Simulation summary

Sr2Ba2P2O (I4/mmm, #139)
functional: r²SCAN+rVV10
constant-volume heat capacity (Cv, 50 K): 68.6 J/(mol K)
constant-volume heat capacity (Cv, 100 K): 120.4 J/(mol K)
constant-volume heat capacity (Cv, 200 K): 154.7 J/(mol K)
constant-volume heat capacity (Cv, 298 K): 164.5 J/(mol K)
constant-volume heat capacity (Cv, 600 K): 172.2 J/(mol K)
constant-volume heat capacity (Cv, 1000 K): 173.6 J/(mol K)

orthorhombic BeSiN2 (Pna21, #33)
functional: DFT-r2SCAN
constant-volume heat capacity (Cv, 50 K): 0.8 J/(mol K)
constant-volume heat capacity (Cv, 100 K): 6.0 J/(mol K)
constant-volume heat capacity (Cv, 200 K): 28.4 J/(mol K)
constant-volume heat capacity (Cv, 298 K): 50.0 J/(mol K)
constant-volume heat capacity (Cv, 600 K): 81.6 J/(mol K)
constant-volume heat capacity (Cv, 1000 K): 92.4 J/(mol K)

Pt8Pd2Ge (C2/m, #12)
functional: DFT-r2SCAN
energy above the hull (EAH): 58 meV/atom
E_coh: 5.32 eV atom⁻¹
electronic DOS g(EF): 1.05 per eV per atom
band value of the electronic specific heat coefficient: 27.3 mJ/(mol K²)
ρ: 18.38 g/cc
formation energy E_f calculated with spin–orbit coupling (SOC): -0.080 eV atom⁻¹

Ba3Al2Si2 (Immm)
functional: DFT-r2SCAN
energy above the hull (EAH): 0.0 meV/atom
E_coh: 3.69 eV atom⁻¹
electronic DOS g(EF): 0.39 per eV per atom
band value of the electronic specific heat coefficient: 6.44 mJ/(mol K²)
ρ: 3.91 g/cc

Pt5Ba2P (I4mm, #107)
functional: DFT-r2SCAN
energy above the hull (EAH): 35 meV/atom
E_coh: 5.34 eV atom⁻¹
electronic DOS g(EF): 0.19 per eV per atom
band value of the electronic specific heat coefficient: 3.60 mJ/(mol K²)
ρ: 11.91 g/cc
formation energy E_f calculated with spin–orbit coupling (SOC): -0.800 eV atom⁻¹

double perovskite IrLa2LiO6
functional: DFT-r2SCAN
constant-volume heat capacity (Cv, 50 K): 38 J/(mol K)
constant-volume heat capacity (Cv, 100 K): 89 J/(mol K)
constant-volume heat capacity (Cv, 200 K): 164 J/(mol K)
constant-volume heat capacity (Cv, 298 K): 200 J/(mol K)
constant-volume heat capacity (Cv, 600 K): 235 J/(mol K)
constant-volume heat capacity (Cv, 1000 K): 244 J/(mol K)

K2BeC4O8 (Pnma, #62)
functional: DFT-r2SCAN
constant-volume heat capacity (Cv, 50 K): 58 J/(mol K)
constant-volume heat capacity (Cv, 100 K): 117 J/(mol K)
constant-volume heat capacity (Cv, 200 K): 182 J/(mol K)
constant-volume heat capacity (Cv, 298 K): 225 J/(mol K)
constant-volume heat capacity (Cv, 600 K): 302 J/(mol K)
constant-volume heat capacity (Cv, 1000 K): 340 J/(mol K)

Ni9Cr2Ti (P4/mmm, #123)
functional: DFT-r2SCAN
energy above the hull (EAH): 25 meV/atom
E_coh: 4.59 eV atom⁻¹
electronic DOS g(EF): 0.78 per eV per atom
band value of the electronic specific heat coefficient: 22.0 mJ/(mol K²)
ρ: 8.45 g/cc